| formula | space group | system | method | remark | result |
|---|---|---|---|---|---|
| SnNbTi2 | P42/mmc | (221) surface | r2SCAN | - | work function 3.90 eV |
| Ag5Ca3 | P-62m | - | r2SCAN | - | bulk modulus B_0 49 GPa |
| NiTiTe2 | P3m1 | - | r2SCAN+rVV10 | - | ρ_calc 6.35 g/cm³; crystal binding energy relative to isolated atoms 4.45 eV per atom |
| Cu2Rb3CsAs2 | Pm | - | r2SCAN+rVV10 | - | inverse volume compressibility 21.5 GPa |
| MoScBiO6 | P-31c | - | r2SCAN shifted to the HSE06 gap | - | long-wavelength index of refraction 2.54; optical permittivity ε_opt 6.45; n at 589 nm 2.80; long-wavelength birefringence 0.013; optical birefringence at 589 nm 0.005; E_onset (direct absorption, α = 1/μm) 2.36 eV |
| RbIBr3 | Pmmn | - | r2SCAN+rVV10 | - | magnitude of e²qQ/h at the I site 1938 MHz; frequency of the uppermost I NQR line 515 MHz |
| Cu3CrTe4 | P-43m | - | MACE-MPA-0 (machine-learned potential) | - | aggregate compressional wave velocity V_P 2.722 km s⁻¹; polycrystalline transverse sound velocity 1.555 km s⁻¹; Debye temperature from elastic constants 171.7 K |
| BeHg4Se5 | I-4 | interstitial Hg | HSE06 | further charges may be stable | ε(+/2+) − E_v 0.62 eV; E_c − ε(+/2+) 0.00 eV; ε(0/+) − E_v 0.62 eV; E_c − ε(0/+) 0.00 eV |
| Mg2SeS | R-3m | S vacancy | DD-RSH-CAM | - | ε(+/2+) − E_v 2.09 eV; E_c − ε(+/2+) 1.32 eV; ε(0/+) − E_v 2.34 eV; E_c − ε(0/+) 1.06 eV |
| AgMg2AlSe4 | I-42m | Si on Al's site | r2SCAN+rVV10 with HSE06 band edges | - | number of unpaired electrons in the +1 charge state 0.00; number of unpaired electrons in the 0 charge state 1; number of unpaired electrons in the -1 charge state 0.00 |
| Ag2LaF8 | I422 | - | r2SCAN | - | convex hull distance ΔE_hull 75 meV atom⁻¹; crystal binding energy relative to isolated atoms 3.88 eV per atom; ρ_calc 4.77 g/cm³ |
| defect chalcopyrite Ga2ZnSe4 | - | interstitial Se, under the most favorable growth conditions for the defect | r2SCAN with HSE06 band edges | further charges may be stable | E_f(q = -1, E_F = E_VBM) 4.81 eV |
| T-NbYO4 | - | - | PBEsol | - | 50th-percentile optical transition energy 7.878 eV |
| amorphous Si18Te82 | - | - | r2SCAN+rVV10 | a learned potential made the glass; this method failed its lab check; its conductivities tend to be low | κ_AF(300 K) 0.125 W m⁻¹ K⁻¹; thermal diffusivity κ/(ρc) at 300 K 0.114 mm²/s |
| Ni13Dy4C4 | Cmmm | - | r2SCAN | - | elastic tensor component C11 287 GPa; elastic tensor component C12 142 GPa; elastic tensor component C13 106 GPa; elastic tensor component C22 271 GPa; elastic tensor component C23 114 GPa; elastic tensor component C33 284 GPa |
| HoAu2In | Fm-3m | - | r2SCAN | - | unscreened Drude plasma energy 6.53 eV; energy of the lowest plasmon mode 12.44 eV; quasi-static Q_LSPR (−ε_1/ε_2) at 633 nm 1.7; percentage of solar radiation absorbed by an opaque slab 27 %; VLT (10 nm film) 36 %; average interband ε₂ between 800 and 2500 nm 40 |